formula & space group & system & theory & cleavage energy E$_{cl}$ [J/m2] \\
\hline
HfSSe & P2$_{1}$/m & free-standing 2D crystal, number of layers: 2 & PET-OMat-S+D3(BJ) (machine-learned potential) & 0.42 \\
PH$_{4}$I & P4/nmm & free-standing 2D crystal, number of layers: 2 & rVV10 & 0.88 \\